r2SCAN+rVV10 gives the thallium plutonium sulfide Tl4PuS4 in C2/m a hole mass within layers of 1.3 m_e, a hole density of states mass of 0.83 m_e, an effective density of valence states at 300 K of 1.9e+19 per cm³, a distance to the next valence band of its spin of 0.20 eV and a distance to the valence top of the other spin of 0.23 eV.